Task: estimate the r2SCAN+rVV10 result for C4H6CdO2S4 [C2/c].
Answer: centroid of the Cd-projected phonon DOS 88 cm⁻¹, centroid of the H-projected phonon DOS 1666 cm⁻¹, centroid of the C-projected phonon DOS 754 cm⁻¹, centroid of the O-projected phonon DOS 563 cm⁻¹ and centroid of the S-projected phonon DOS 258 cm⁻¹

Q: What does DFT (r2SCAN) give for InCa6O8 [Fm-3m, no. 225]?
A: The phonon band center is 287 cm⁻¹, the Debye temperature ΘD based on the mean phonon frequency ⟨ω⟩ is 550 K, the widest gap in the phonon density of states is 0 cm⁻¹, the vibrational energy at 0 K is 53.3 meV atom⁻¹ and the specific heat capacity at constant volume cV (T = 298 K) is 0.654 J g⁻¹ K⁻¹.

Task: estimate the DFT (r2SCAN) result for NbBaO2N [P4mm, no. 99].
Answer: centroid of the Ba-projected phonon DOS 107 cm⁻¹, centroid of the Nb-projected phonon DOS 248 cm⁻¹, centroid of the O-projected phonon DOS 379 cm⁻¹ and centroid of the N-projected phonon DOS 489 cm⁻¹

Q: What does r2SCAN+U give for VHf2Ba3O9 [C2/m, no. 12]?
A: The centroid of the Ba-projected phonon DOS is 111 cm⁻¹, the centroid of the Hf-projected phonon DOS is 165 cm⁻¹, the centroid of the V-projected phonon DOS is 295 cm⁻¹ and the centroid of the O-projected phonon DOS is 384 cm⁻¹.

Task: estimate the DFT (r2SCAN) result for Ga2Mo2C [P6_3/mmc, no. 194].
Answer: centroid of the Mo-projected phonon DOS 211 cm⁻¹, centroid of the Ga-projected phonon DOS 143 cm⁻¹ and centroid of the C-projected phonon DOS 583 cm⁻¹

Task: estimate the DFT (r2SCAN) result for Ga3Ni2 [P-3m1, no. 164].
Answer: centroid of the Ni-projected phonon DOS 193 cm⁻¹ and centroid of the Ga-projected phonon DOS 166 cm⁻¹

Task: estimate the DFT (r2SCAN) result for MgGeN2 [Cm, no. 8].
Answer: centroid of the Mg-projected phonon DOS 349 cm⁻¹, centroid of the Ge-projected phonon DOS 270 cm⁻¹ and centroid of the N-projected phonon DOS 576 cm⁻¹

Q: What does DFT (r2SCAN) give for Ir2ZnS4 [Fd-3m, no. 227]?
A: The centroid of the Zn-projected phonon DOS is 140 cm⁻¹, the centroid of the Ir-projected phonon DOS is 159 cm⁻¹ and the centroid of the S-projected phonon DOS is 326 cm⁻¹.

Q: What does DFT (r2SCAN) give for AuO [C2/c, no. 15]?
A: The phonon band center is 305 cm⁻¹, the Debye temperature ΘD based on the mean phonon frequency ⟨ω⟩ is 586 K, the widest gap in the phonon density of states is 141 cm⁻¹, the vibrational energy at 0 K is 56.8 meV atom⁻¹ and the specific heat capacity at constant volume cV (T = 298 K) is 0.187 J g⁻¹ K⁻¹.

Task: estimate the r2SCAN+U result for SrMgCoP2O8 [P-1, no. 2].
Answer: centroid of the Sr-projected phonon DOS 129 cm⁻¹, centroid of the Mg-projected phonon DOS 298 cm⁻¹, centroid of the Co-projected phonon DOS 208 cm⁻¹, centroid of the P-projected phonon DOS 641 cm⁻¹ and centroid of the O-projected phonon DOS 508 cm⁻¹

Q: What does r2SCAN+rVV10 give for Cu2CrS4 [P-42m]?
A: The centroid of the Cu-projected phonon DOS is 158 cm⁻¹, the centroid of the Cr-projected phonon DOS is 334 cm⁻¹ and the centroid of the S-projected phonon DOS is 273 cm⁻¹.

Task: estimate the DFT (r2SCAN) result for GdS2 [P21/c].
Answer: centroid of the Gd-projected phonon DOS 104 cm⁻¹ and centroid of the S-projected phonon DOS 237 cm⁻¹

Q: What does DFT (r2SCAN) give for rock-salt ZnO [Fm-3m, no. 225]?
A: The centroid of the Zn-projected phonon DOS is 175 cm⁻¹ and the centroid of the O-projected phonon DOS is 364 cm⁻¹.

Q: What does DFT (r2SCAN) give for CuNa2P [Cmcm, no. 63]?
A: The centroid of the Na-projected phonon DOS is 153 cm⁻¹, the centroid of the Cu-projected phonon DOS is 143 cm⁻¹ and the centroid of the P-projected phonon DOS is 243 cm⁻¹.

Q: What does r2SCAN+U give for NiBa2Te4O10Cl2 [P-1, no. 2]?
A: The centroid of the Ba-projected phonon DOS is 96 cm⁻¹, the centroid of the Ni-projected phonon DOS is 207 cm⁻¹, the centroid of the Te-projected phonon DOS is 176 cm⁻¹, the centroid of the Cl-projected phonon DOS is 145 cm⁻¹ and the centroid of the O-projected phonon DOS is 412 cm⁻¹.

Task: estimate the DFT (r2SCAN) result for LaBS3 [Pna2_1, no. 33].
Answer: centroid of the La-projected phonon DOS 103 cm⁻¹, centroid of the B-projected phonon DOS 625 cm⁻¹ and centroid of the S-projected phonon DOS 245 cm⁻¹

Task: estimate the DFT (r2SCAN) result for Ru2CuSr6O12 [C2/m, no. 12].
Answer: centroid of the Sr-projected phonon DOS 134 cm⁻¹, centroid of the Cu-projected phonon DOS 209 cm⁻¹, centroid of the Ru-projected phonon DOS 268 cm⁻¹ and centroid of the O-projected phonon DOS 372 cm⁻¹

Q: What does r2SCAN+rVV10 give for anti-PbCl2-type Rb2S?
A: The centroid of the Rb-projected phonon DOS is 73 cm⁻¹ and the centroid of the S-projected phonon DOS is 151 cm⁻¹.

Task: estimate the r2SCAN+U result for FeSr2F6 [P2_1/c, no. 14].
Answer: centroid of the Sr-projected phonon DOS 136 cm⁻¹, centroid of the Fe-projected phonon DOS 230 cm⁻¹ and centroid of the F-projected phonon DOS 255 cm⁻¹

Task: estimate the DFT (r2SCAN) result for Ca2N2S [C2/c, no. 15].
Answer: centroid of the Ca-projected phonon DOS 185 cm⁻¹, centroid of the N-projected phonon DOS 450 cm⁻¹ and centroid of the S-projected phonon DOS 223 cm⁻¹

Q: What does DFT (r2SCAN) give for Cs2Sb3O13P3 [P-1, no. 2]?
A: The centroid of the Cs-projected phonon DOS is 59 cm⁻¹, the centroid of the Sb-projected phonon DOS is 152 cm⁻¹, the centroid of the P-projected phonon DOS is 627 cm⁻¹ and the centroid of the O-projected phonon DOS is 479 cm⁻¹.

Q: What does r2SCAN+U give for RhFeF6 [R-3, no. 148]?
A: The centroid of the Fe-projected phonon DOS is 272 cm⁻¹, the centroid of the Rh-projected phonon DOS is 260 cm⁻¹ and the centroid of the F-projected phonon DOS is 328 cm⁻¹.

Q: What does r2SCAN+U give for Mg2Mn3O8 [C2/m]?
A: The centroid of the Mg-projected phonon DOS is 289 cm⁻¹, the centroid of the Mn-projected phonon DOS is 352 cm⁻¹ and the centroid of the O-projected phonon DOS is 488 cm⁻¹.

Q: What does r2SCAN+rVV10 give for Mg4Te3S [Pmn2_1, no. 31]?
A: The centroid of the Mg-projected phonon DOS is 233 cm⁻¹, the centroid of the Te-projected phonon DOS is 94 cm⁻¹ and the centroid of the S-projected phonon DOS is 228 cm⁻¹.

Task: estimate the r2SCAN+rVV10 result for SnTe2Se6 [C2/m, no. 12].
Answer: centroid of the Sn-projected phonon DOS 123 cm⁻¹, centroid of the Te-projected phonon DOS 109 cm⁻¹ and centroid of the Se-projected phonon DOS 124 cm⁻¹

Task: estimate the DFT (r2SCAN) result for Fe2Dy2Si2C [C2/m, no. 12].
Answer: centroid of the Dy-projected phonon DOS 115 cm⁻¹, centroid of the Fe-projected phonon DOS 251 cm⁻¹, centroid of the Si-projected phonon DOS 301 cm⁻¹ and centroid of the C-projected phonon DOS 555 cm⁻¹

Q: What does r2SCAN+rVV10 give for PbPo [Fm-3m, no. 225]?
A: The centroid of the Pb-projected phonon DOS is 51 cm⁻¹ and the centroid of the Po-projected phonon DOS is 64 cm⁻¹.

Q: What does r2SCAN+U give for Co4Cu3CaO12 [Im-3, no. 204]?
A: The phonon band center is 408 cm⁻¹, the Debye temperature ΘD based on the mean phonon frequency ⟨ω⟩ is 783 K, the widest gap in the phonon density of states is 90 cm⁻¹, the vibrational energy at 0 K is 75.9 meV atom⁻¹ and the specific heat capacity at constant volume cV (T = 298 K) is 0.544 J g⁻¹ K⁻¹.

Task: estimate the r2SCAN+U result for W2CaO6 [C2/m, no. 12].
Answer: centroid of the Ca-projected phonon DOS 192 cm⁻¹, centroid of the W-projected phonon DOS 176 cm⁻¹ and centroid of the O-projected phonon DOS 461 cm⁻¹

Q: What does r2SCAN+U give for MoHoSr2O6 [P2_1/c, no. 14]?
A: The centroid of the Sr-projected phonon DOS is 126 cm⁻¹, the centroid of the Ho-projected phonon DOS is 149 cm⁻¹, the centroid of the Mo-projected phonon DOS is 258 cm⁻¹ and the centroid of the O-projected phonon DOS is 384 cm⁻¹.

Q: What does DFT (r2SCAN) give for Sn2Ca6Ge [P-62m, no. 189]?
A: The centroid of the Ca-projected phonon DOS is 146 cm⁻¹, the centroid of the Sn-projected phonon DOS is 90 cm⁻¹ and the centroid of the Ge-projected phonon DOS is 115 cm⁻¹.

Task: estimate the r2SCAN+U result for Sr2FeRuO6 [C2/m].
Answer: centroid of the Sr-projected phonon DOS 128 cm⁻¹, centroid of the Fe-projected phonon DOS 243 cm⁻¹, centroid of the Ru-projected phonon DOS 269 cm⁻¹ and centroid of the O-projected phonon DOS 390 cm⁻¹